First-principles data

With r2SCAN, we obtain for CsPdP2O7 (C2) an average Bader volume per Cs atom of 37.8 Å3, an average Bader volume per Pd atom of 14.0 Å3, an average Bader volume per P atom of 2.9 Å3 and an average Bader volume per O atom of 17.1 Å3.
Calculations on a sheet of LiZnCl3 (C2/m) (1 layer) with rVV10 yield a cleavage energy Ecl of 0.25 J m-2.
Calculations on the (20-21) surface of Ta2CuGa3 (P63/mmc) with r2SCAN yield a surface energy σ of 1.79 J m-2.
Calculations on BaMn2F6 (P-31m) with r2SCAN+U yield an energy above the ground-state hull of 26 meV per atom and a mass density of 3.99 g cm⁻³.
With r2SCAN+rVV10, we obtain for Sn2As (P-3m1) an elastic shear modulus of 22 GPa and a modulus of elasticity of 59 GPa.
Calculations on Sb3Te2S2 (C2/m) with r2SCAN+rVV10 yield a mass density of 5.52 g cm⁻³.
Calculations on a thin film exposing the (001) face of WCr2 (approximately 13 Å thick, with V on the outermost Cr sites) with PBEsol+DMFT yield a largest screened d-shell local moment in the paramagnetic phase of 1.024 μB, a maximum instantaneous local moment of a d shell of 2.160 μB and a QP mass enhancement of 1.698.
With r2SCAN, we obtain for Hf2Zr2Mn3 (P6/mmm) a net magnetization of 0.34 μB/atom.
With r2SCAN, we obtain for Y5Rh4Sn (P4/mmm) an ε′(633 nm) of -3.4 and an imaginary permittivity ε″ at 633 nm of 12.
With r2SCAN, we obtain for Y3Cu2In9 (Immm) a reflectance dip wavelength of 510 nm and a dip reflectivity R_dip of 59 %.
Calculations on an Y(10-10) contact to monolayer WSe2 with r2SCAN+rVV10 (remark: the sheet didn't stay whole) yield a work of adhesion W_adh for rigid separation of 2.04 J m-2, an interlayer distance of 2.08 Å, a work function Φ of the contact of 3.49 eV and a vacuum-level shift ΔE_vac upon sheet adsorption of 1.03 eV.
Calculations on Hf4InSnC2 (P-6m2) with r2SCAN yield a N(EF) with SOC of 0.31 per eV per atom.
Calculations on Ba2Hf7O16 (R-3) (at a temperature of 300 K) with r2SCAN yield an upper cut-off frequency enclosing 50% of the integrated spectral thermal conductivity κ(ω) for 100 nm grains of 70 1/cm and an upper cut-off frequency enclosing 90% of the integrated spectral thermal conductivity κ(ω) for 100 nm grains of 191 1/cm.
Calculations on Ba2CaCu2HgO6 (P4/mmm) with r2SCAN yield an energy above the ground-state hull of 0.0 meV per atom, a cohesion energy of 4.51 eV atom⁻¹, a mass density of 6.41 g cm⁻³ and a formation energy with SOC of -1.894 eV atom⁻¹.
Calculations on Cu2TeBr6 (R-3) (uniaxial strain ∥ [1-100]: -2.4%) with HSE06+D3 yield a computed Eg of 2.47 eV.
Calculations on a (10-1)-oriented surface of Y4As2TeSe (P2/m) (Y-terminated, with AsSe beneath and, on the other side, Y2AsTe-terminated, with Y beneath) with r2SCAN+rVV10 yield a surface energy averaged over both terminations of 0.79 J m-2 and a tensile surface stress averaged over both faces and all in-plane directions of 1.5 N/m.
Calculations on Ti2Rh3Ir3 (Pmmm) with r2SCAN yield an E_f of -0.73 eV atom⁻¹.
With r2SCAN+U, we obtain for CaCo4O8 (C2/m) a maximum spin moment within an atomic sphere of 1.02 μB, a mean spin splitting ⟨ΔEs⟩ of the filled bands (topmost 1 eV) of 0.031 eV, a splitting between spin-up and spin-down bands averaged over the bottom 1 eV of empty states of 0.038 eV and an energy by which the best altermagnetic configuration is favored over the best non-altermagnetic one of -0.1 meV per magnetic atom.
Calculations on NH4V(HPO3)2 (Cmc21) with r2SCAN+U+rVV10 yield an elastic shear modulus of 29.9 GPa, a modulus of elasticity of 76.2 GPa, a Poisson's ratio ν of 0.28, a mass density of 2.48 g cm⁻³, a bulk modulus of 42.6 GPa and a universal elastic anisotropy index of 3.2.
Calculations on As2SeS2 (R-3m) with r2SCAN + SOC (remark: The undoped crystal's own electrons and holes change the coefficient by 10 μV/K or more up to 10¹⁹ per cm³ at 900 K, and the second set's often at heavier doping and lower temperature too. Those values hang on the gap, and on giving electrons and holes the same relaxation time. r2SCAN usually makes a gap too narrow. HSE06 gives these bands a gap of 1.16 eV) yield a Seebeck tensor component Saa at 600 K without doping of -292 uV/K, a Seebeck tensor component Saa at 900 K without doping of -183 uV/K, a c-axis Seebeck coefficient αc (undoped, T = 600 K) of 556 uV/K and a c-axis Seebeck coefficient αc (undoped, T = 900 K) of 289 uV/K.
Calculations on scandium orthoniobate (C2/m) (at a temperature of 300 K) with r2SCAN yield a lattice thermal conductivity of 9.3 W/mK, an isotope-pure lattice thermal conductivity (LTC) of 9.3 W/mK, a phonon thermal conductivity κph in grains of size 100 nm of 6.2 W/mK, a lattice component of thermal diffusivity of 4.1 mm²/s, an isochoric heat capacity per unit volume of 2.27 MJ/(m³ K) and a mode-heat-capacity-weighted average anharmonic linewidth as a percentage of frequency of 2.1.
Calculations on Cs2W3O9(TeO3) (P6_3) with revPBE+D3 yield a total (electronic + ionic) dielectric constant of 20.9.
With r2SCAN, we obtain for NiAuIn2 (P-3m1) a Ni–Au nearest-neighbor distance of 2.60 Å and a Ni–In nearest-neighbor distance of 2.65 Å.
Calculations on ZnTi3V2N6 (Pc) with r2SCAN yield a K0 of 248 GPa.
With r2SCAN, we obtain for LaHfTiIr2 (I-4m2) a titanium electric field gradient (Vzz) of 3.39 ×10²¹ V/m², an asymmetry parameter of the electric field gradient at Ti of 0.00, a Ti NQCC (absolute value) of 20.2 MHz and a highest zero-field quadrupole resonance frequency of the Ti nuclei of 4.34 MHz.
Calculations on Pnma Ca3AsN(100) with a Pnnm PtO2(110) overlayer with r2SCAN+rVV10 yield an ideal work of separation of 2.36 J m-2 and a minimum interfacial distance of 2.22 Å.
With r2SCAN, we obtain for ordered In0.25Al0.75As (P-43m) a dE_g/dT at 300 K of -0.46 meV/K, a band gap ZPR of -90 meV, a band-gap renormalisation ΔEg at T = 300 K of -181 meV, a change in band gap from 0 to 300 K of -91 meV and a Tr(ε∞)/3 of 9.00.
With PBEsol, we obtain for a (010)-oriented surface of CsRbAuP (Ama2) (19.0-Å-thick slab) a CBM depth below vacuum of 1.98 eV.
Calculations on SrGe4O9 (P321) with r2SCAN yield an electron Fröhlich coupling constant of 2.65, a polaronic binding energy of a conduction electron of 130 meV, a m*_pol (electron) of 0.65 m₀ and an effective longitudinal optical phonon frequency of 47 meV.
With r2SCAN, we obtain for IrPd4Al5 (P4/mmm) a per-atom electron population of the occupied Ir(5d) states of 8.2, an occupied Ir 5d band center relative to the Fermi level of -3.79 eV, a per-atom electron population of the occupied Pd(4d) states of 9.4, an occupied Pd 4d band center relative to the Fermi level of -4.18 eV, a per-atom electron population of the occupied Al(3p) states of 2.2 and an occupied Al 3p band center relative to the Fermi level of -4.59 eV.
Calculations on K2GaSb2 (Pnma) with r2SCAN+rVV10 yield an effective mass of electrons of 0.91 m₀.
With HSE06 + SOC, we obtain for Si0.96875Sn0.03125/Ge on Si(001) a conduction-band offset (second layer minus the first layer) of 0.405 eV, a valence-band offset (first layer minus the second layer) of -0.921 eV, a computed band gap of the first layer of 0.971 eV and a computed band gap of the second layer of 0.455 eV.